Simulation summary

compound & space group & theory & product of resistivity and electron mean free path along the least favourable axis [×10⁻¹⁶ Ω m²] \\
\hline
strontium palladium tin antimonide (Sr$_2$Pd$_4$Sn$_3$Sb) & P$\bar{4}$m2 & DFT (r2SCAN) & 54.4 \\
intermetallic Sr$_2$Au$_4$ZnSn$_3$ & P$\bar{4}$m2 & DFT (r2SCAN) & 23.3 \\